DFT results

We ran r²SCAN on orthorhombic LaPtAg (space group Pmma) and found that its formation energy is -0.8 eV/atom.
We ran GGA-PBEsol on monoclinic Rb2I2BrCl (space group Cm) (+3.38% shear strain between [001] and [010]) and found that its lowest optical phonon at the zone centre (negative if imaginary) is 21.80 cm⁻¹, its mean electronic relative permittivity is 3.448 and its long-wavelength refractive index (mean over directions) is 1.857.
We ran r²SCAN on tetragonal Cu2GaBS4 (space group I-4) and found that its net magnetic moment is 0.0 μB/atom.
We ran HSE06+SOC on free carriers (electrons) in orthorhombic Li(NH3)I (space group Cmc21) and found that its Seebeck coefficient at 600 K (doping 1e+18 per cm³) is -461 μV/K, its Seebeck coefficient at 600 K (doping 1e+19 per cm³) is -267 μV/K and its Seebeck coefficient at 600 K (doping 1e+20 per cm³) is -102 μV/K.
We ran r²SCAN on Sc2MgCoC (space group P4/mmm) and found that its elastic constant (C11) is 224 GPa, its elastic constant (C12) is 19.5 GPa, its elastic constant (C13) is 47.4 GPa, its elastic constant (C33) is 279 GPa, its elastic constant (C44) is 74.6 GPa and its elastic constant (C66) is 36.0 GPa.
When L12 NbIr3(111)/trigonal SiO2(10-10) is calculated with r²SCAN+rVV10, the shortest distance across is 1.93 Å.
We ran PET-MAD-S 1.6 (machine-learned potential) on hexagonal Ti4InMgC2 (space group P-6m2) and found that its volume is 15 Å³/atom.
We ran r²SCAN on MgPt2O6 (space group P-31m) and found that its log moment slope with log volume is 0.03 and its hydrostatic bulk modulus is 130 GPa.
When a pair made of a substitutional C atom and a substitutional As atom (CGe–AsGe) in Ge is calculated with r²SCAN, the binding energy (positive if they attract) (As_Ge(+1) + C_Ge(0) → As_Ge–C_Ge(+1)) is -0.37 eV.
We ran r²SCAN and r²SCAN+rVV10 on monoclinic ordered Mg0.5Cd0.5Te (space group Pm) and found that its highest polar longitudinal frequency is 283 cm-1.
When Cu2CdTiS4 (space group P-42m) is calculated with r²SCAN, the formation energy is -0.8 eV/atom.
We ran r²SCAN+rVV10 with HSE06 band edges on C vacancy in Sc2CF2 (space group P-3m1) (remark: further charges may be stable) and found that its transition level above valence band (+3/+2) is 0.04 eV, its transition level below conduction band (+3/+2) is 1.81 eV, its transition level above valence band (+2/+1) is 1.77 eV and its transition level below conduction band (+2/+1) is 0.08 eV.
When tetragonal LaSc2In3 (space group P4/mmm) is calculated with r²SCAN, the lowest optical phonon at the zone centre (negative if imaginary) is 70.17 cm⁻¹.
We ran GGA-PBEsol on K2CoTe2 (space group Ibam) (spins ferromagnetic) and found that its density of states within about 0.4 eV of the Fermi level is 0.780 states/eV per atom, its spin polarisation near the Fermi level is -53.97 % and its largest spin moment on one atom is 1.979 μB.
When LaAuAl6 (space group P4/mmm) is calculated with GGA-PBEsol, the bulk modulus is 86 GPa.
When the InSb/amorphous B0.9Y0.1O1.5 interface is calculated with r²SCAN (remark: a learned potential made the glass; this method failed its lab check), the insulator density is 2.033 g/cm³ and the insulator's optical permittivity is 2.194.
When rhombohedral Zn2AgB (space group R3m) is calculated with r²SCAN, the resistivity times mean free path, ρλ (in the basal plane) is 8.638 10⁻¹⁶ Ω m² and the resistivity times mean free path, ρλ (along c) is 13.31 10⁻¹⁶ Ω m².
When Ta on Cu's site in Cu3TaTe4 (space group P-43m) is calculated with r²SCAN+rVV10 with HSE06 band edges, the transition level above valence band (+2/+1) is 0.09 eV, the transition level below conduction band (+2/+1) is 1.62 eV, the transition level above valence band (+1/0) is 0.79 eV, the transition level below conduction band (+1/0) is 0.93 eV, the transition level above valence band (0/-1) is 1.40 eV and the transition level below conduction band (0/-1) is 0.32 eV.
When cubic Rh7Ge (space group Fm-3m) is calculated with r²SCAN, the reflectance (450 nm) is 69 %, the reflectance (550 nm) is 75 %, the reflectance (633 nm) is 77 % and the reflectance (650 nm) is 77 %.
We ran HISS on cubic IrNiCuAl (space group F-43m) and found that its lowest optical phonon at the zone centre (negative if imaginary) is 189.1 cm⁻¹.
When cubic RaPb3Cl8 (space group Pm-3m) is calculated with r²SCAN+rVV10, the formation energy is -1.8 eV/atom.
We ran r²SCAN+rVV10 on tetragonal K4TlI5 (space group I4/mmm) and found that its calculated least direct gap with spin-orbit coupling is 2.59 eV.
We ran LDA on hexagonal TiSe (space group P63/mmc) and found that its density is 6.56 g/cm³, its energy above competing phases is 48 meV/atom and its states at Fermi level is 0.63 per eV per atom.
When tetragonal SrPdCuSi2 (space group I-4m2) is calculated with r²SCAN, the absorption of a small sphere in water (400 to 700 nm) is 27 μm²/μm³ and the absorption of a small sphere in water (700 to 1350 nm) is 7.3 μm²/μm³.
When orthorhombic Ag2O3 (space group Fdd2) is calculated with GGA-PBEsol, the shear modulus (Hill average) is 36.67 GPa, the Young's modulus (Hill average) is 97.07 GPa, the Poisson's ratio (Hill average) is 0.324, the longitudinal speed of sound in a polycrystal is 4.449 km/s and the transverse speed of sound in a polycrystal is 2.272 km/s.
When δ-Ni2Si(100)/β-BaO2H2(001) is calculated with r²SCAN+rVV10 (remark: this method failed a lab check: work of separation), the work of separation is 1.38 J/m².
When trigonal K3Li2CdF9 (space group P-3m1) is calculated with HSE, the calculated band gap is 0.1 eV.
When monoclinic Cr3RuRh6 (space group P21/m) is calculated with r²SCAN, the states at the Fermi level per eV per atom of its element (Cr 3d) is 0.87, the states at the Fermi level per eV per atom of its element (Ru 4d) is 0.95 and the states at the Fermi level per eV per atom of its element (Rh 4d) is 0.82.
When trigonal MgSn2Te3 (space group P-3m1) is calculated with r²SCAN, the density is 5.846 g/cm³, the mean distance to the nearest neighbour is 3.090 Å, the lattice constant a is 4.421 Å, the lattice constant c is 10.81 Å and the mean distance from the Mg site to its 6 nearest neighbours is 3.022 Å.
We ran PET-OMat-S (machine-learned potential) on Ru3PtAl4 (space group R-3m) and found that its lowest optical phonon at the zone centre (negative if imaginary) is 123.2 cm⁻¹.
We ran r²SCAN+rVV10 with HSE06 band edges on P on the In site (PIn) in tetragonal ordered InAs0.5P0.5 (space group P-4m2) and found that its unpaired electrons (charge +2) is 0.00, its unpaired electrons (charge +1) is 1 and its unpaired electrons (charge 0) is 0.00.
We ran r²SCAN+SOC on tetragonal Ti5VZn4 (space group P4/mmm) and found that its orbital moments (spins along c, V) is -0.022 μB and its orbital moments (spins along a, V) is -0.020 μB.